First-principles data

- non-crystalline Ga–Sn–Zn–Zr–O (19.5 at.% Ga, 8.9 at.% Sn, 7 at.% Zn, 3.5 at.% Zr and 61.1 at.% O): r²SCAN+rVV10 (remark: a learned potential made the glass) average BEC of Ga 3.00 e, average BEC of O -2.07 e, average BEC of Sn 4.00 e, average BEC of Zn 2.18 e, average BEC of Zr 4.92 e
- amorphous Si58Al30Zr12 oxynitride with 35% N: r²SCAN+rVV10 (remark: a learned potential made the glass) average BEC of Al 2.84 e, average BEC of N -2.33 e, average BEC of O -1.98 e, average BEC of Si 3.26 e, average BEC of Zr 4.51 e
- non-crystalline Si–Al–Hf–O–N (16.2 at.% Si, 12.5 at.% Al, 11.7 at.% Hf, 29.8 at.% O and 29.8 at.% N): r²SCAN+rVV10 (remark: a learned potential made the glass) average BEC of Al 2.84 e, average BEC of Hf 4.48 e, average BEC of N -2.55 e, average BEC of O -2.15 e, average BEC of Si 3.26 e
- non-crystalline Al–Si–B–Mg–O–N (16 at.% Al, 13.1 at.% Si, 6.7 at.% B, 6.3 at.% Mg, 40.5 at.% O and 17.4 at.% N): r²SCAN+rVV10 (remark: a learned potential made the glass) average BEC of Al 2.70 e, average BEC of B 2.03 e, average BEC of Mg 2.08 e, average BEC of N -2.12 e, average BEC of O -1.82 e, average BEC of Si 3.10 e
- amorphous Zn79Al21 oxide: r²SCAN+rVV10 (remark: a learned potential made the glass) average BEC of Al 2.66 e, average BEC of O -1.97 e, average BEC of Zn 2.05 e
- non-crystalline GeTeS (atomic ratio Ge:Te:S = 13:52:35): r²SCAN+rVV10 (remark: a learned potential made the glass) average BEC of Ge 2.80 e, average BEC of S -1.56 e, average BEC of Te 0.36 e
- non-crystalline Sn–In–Si–W–O (21.3 at.% Sn, 5.7 at.% In, 3.3 at.% Si, 3 at.% W and 66.7 at.% O): r²SCAN+rVV10 (remark: a learned potential made the glass) average BEC of In 3.51 e, average BEC of O -2.05 e, average BEC of Si 3.52 e, average BEC of Sn 4.13 e, average BEC of W 5.63 e
- non-crystalline GeSbSe (atomic ratio Ge:Sb:Se = 5:48:47): r²SCAN+rVV10 (remark: a learned potential made the glass) average BEC of Ge 2.30 e, average BEC of Sb 2.00 e, average BEC of Se -2.30 e
- non-crystalline GeTeS (atomic ratio Ge:Te:S = 50:15:35): r²SCAN+rVV10 (remark: a learned potential made the glass) average BEC of Ge 2.14 e, average BEC of S -2.29 e, average BEC of Te -1.74 e
- non-crystalline Si–B–Al–O–N (24.6 at.% Si, 13.1 at.% B, 3.3 at.% Al, 29.5 at.% O and 29.5 at.% N): r²SCAN+rVV10 (remark: a learned potential made the glass) average BEC of Al 2.75 e, average BEC of B 2.03 e, average BEC of N -2.09 e, average BEC of O -1.82 e, average BEC of Si 3.22 e